When SnAs2S2 in R-3m, No. 166 is calculated with Meep, on r2SCAN, the wire-grid polarisation extinction ratio for 193 nm light is 20.4 dB and the TM transmittance of the wire-grid polarizer at 193 nm is 34 %.
We ran Meep, on r2SCAN on Cr2B3 in Cmcm, No. 63 and found that its wire-grid polarisation extinction ratio for 193 nm light is 23.4 dB and its TM transmittance of the wire-grid polarizer at 193 nm is 29 %.
When Sr2V3O9 in Cc, No. 9 (gap: HSE06, wavelength: 193, period: 100, width: 30, height: 127) is calculated with Meep, on r2SCAN+U with the gap of HSE06, the wire-grid polarisation extinction ratio for 193 nm light is 41.7 dB and the TM transmittance of the wire-grid polarizer at 193 nm is 34 %.
When BaSnSb2 in I4/mcm, No. 140 is calculated with Meep, on r2SCAN+rVV10, the wire-grid polarisation extinction ratio for 193 nm light is 12.2 dB and the TM transmittance of the wire-grid polarizer at 193 nm is 28 %.